HSE06 predicts that Th$_4$N$_2$Bi$_2$SO [C222] has a cell volume (Z = 2) of 465.1 Å³.
r2SCAN predicts that HoNiBi [F$\bar{4}$3m] has a unit cell volume of 263.0 Å³, a number of atoms in the cell of 12 and a volume per atom of 21.92 Å³.
rev-vdW-DF2 predicts that PbSnCSe [R3m] has a cell volume V (hexagonal axes) of 310.6 Å³ and a number of formula units Z of 3.
r²SCAN+rVV10 gives PbGeTeO$_6$ [P312] a cell volume of 122.0 Å³, a number of atoms in the cell of 9 and a volume per atom of 13.56 Å³.